Simulation summary

[PBEsol] Al4 In2 P5 Sb1 (space group P3m1, no. 156): cell volume V = 280.3 Å³, number of atoms in the cell = 12
[r2SCAN+D3(BJ)-ATM] Ga1 Li2 S4 Sc1 (space group I-4, no. 82): cell volume V (Z = 2) = 338.5 Å³
[Stillinger-Weber (force field)] zinc blende ZnS (space group F-43m, no. 216): cell volume V = 158.0 Å³, number of formula units Z = 4
[SevenNet-0 (machine-learned potential)] C1 Ge3 Si2 (space group Cm, no. 8) (remark: doubtful: it relaxed to a cell whose proportions differ from the given one's by over 8%): cell volume V (12 atoms) = 206.2 Å³
[r2SCAN+D3(BJ)-ATM] Cu1 Ir1 W2 (space group Pmm2, no. 25): cell volume V (Z = 1) = 57.13 Å³
[r2SCAN] As1 Li1 Os1 (space group P4/nmm, no. 129): cell volume V = 99.12 Å³, number of atoms in the cell = 6
[r2SCAN] Ir5B2P (space group I4/mcm): cell volume V = 406.1 Å³, number of atoms in the cell = 32, volume per atom = 12.69 Å³
[PET-OMat-S (machine-learned potential)] F1 H1 Pb1 (space group F-43m, no. 216): cell volume V = 206.0 Å³, number of formula units Z = 4
[r2SCAN] Co2 Nb1 (space group C2/m, no. 12) (remark: doubtful: it relaxed to a cell whose proportions differ from the given one's by over 8%): cell volume V (12 atoms) = 156.4 Å³
[r2SCAN+U] bismuth iron chromium oxide (space group Pc, no. 7): cell volume V (Z = 2) = 242.2 Å³
[rVV10] Ga1 Ti2 (space group P6_3/mmc, no. 194): cell volume V (Z = 2) = 97.68 Å³, volume per atom = 16.28 Å³
[PBEsol] rutile titanium dioxide (space group P4_2/mnm, no. 136): cell volume V (Z = 2) = 62.11 Å³
[r2SCAN+rVV10] Br2 Mg2 S1 (space group P-3m1, no. 164): cell volume V (Z = 1) = 113.4 Å³, volume per atom = 22.67 Å³
[GFN1-xTB (tight binding)] ordered In0.75Ga0.125Al0.125P (space group Pm, no. 6): cell volume V = 403.8 Å³, number of atoms in the cell = 16
[PBEsol] Ga1 P1 S1 Zn1 (space group R3m, no. 160): cell volume V (hexagonal axes) = 236.7 Å³, number of atoms in the cell = 12
[r2SCAN] copper(I) borate (space group R-3c, no. 167): cell volume V (hexagonal axes) = 492.2 Å³, number of atoms in the cell = 42